Computed values

cesium tin(IV) bromide (Cs2SnBr6) (No. 225), (211) facet
functional: DFT-r2SCAN
surface energy: 0.12 J/m2

TiCoGe (No. 194)
functional: DFT-HSE06
lowest optical phonon at the zone centre (negative if imaginary): 133.0 cm⁻¹